VTiO4 (I4_1md)
functional: r2SCAN+U
shear modulus: 118 GPa
tensile modulus: 307 GPa
lateral contraction ratio ν: 0.30
calculated density: 4.45 g/cm³
bulk modulus −V(∂P/∂V): 256 GPa
elastic anisotropy (universal index): 1.0

CaCu2Ga5 (Immm)
functional: DFT-r2SCAN
L* (CIELAB colour): 88
a* value: -2
b*: 1
CIELAB chroma: 2

LaPt2B (P6222)
functional: DFT-r2SCAN
ΔEf: -1.00 eV atom⁻¹

ZnAlSbTe (R3m)
functional: r2SCAN+rVV10
max. principal κL (300 K, BTE, r2SCAN): 16.90 W/(m·K)
isotope effect P = κ_pure/κ_nat − 1 on the lattice thermal conductivity at room temperature in vdW-corrected r2SCAN: 3.5 %

SnAu (Cmcm)
functional: DFT-r2SCAN
abs. cross section per particle volume (small sphere in water, 400–700 nm): 13 μm²/μm³
abs. cross section per particle volume (small sphere in water, 700–1350 nm): 1.5 μm²/μm³

In3Zr2Mg3 (Pmmm)
functional: DFT-r2SCAN
shear modulus: 53.8 GPa
tensile modulus: 130 GPa
lateral contraction ratio ν: 0.21
calculated density: 5.82 g/cm³
bulk modulus −V(∂P/∂V): 75.4 GPa
elastic anisotropy (universal index): 0.13

In6N4PAs (P3m1), P = 2 GPa
functional: MACE-MPA-0 (machine-learned potential)
volume: 19.0 A^3/atom

C12H26N2O10 (P-1)
functional: r2SCAN+rVV10 shifted to the HSE06 gap
refractive index n (λ → ∞): 1.57
high-frequency dielectric constant: 2.46
real part of the complex refractive index at 589 nm: 1.58
long-wavelength birefringence: 0.154
Δn at 589 nm: 0.162
Abbe number: 70